DFT results

Within r²SCAN, YCmO4 [R-3m] is found to have a Cm-site μ_spin magnitude (incl. SO coupling) of 5.15 Bohr magnetons, a magnitude of the O spin magnetic moment with spin-orbit coupling of 0.21 Bohr magnetons and a total spin magnetization with SOC of 4.85 μB per formula unit. Within r²SCAN+U, CsI8PuRb2 [P2/m] is found to have a total spin magnetization with SOC of 0.01 μB per formula unit. Within r²SCAN, MnZn16Zr2 [R3m] is found to have a heat of formation of -0.18 eV/atom. As7Mn6Ni16 [Fm-3m] was studied in r²SCAN, where its B0 equals 172 GPa.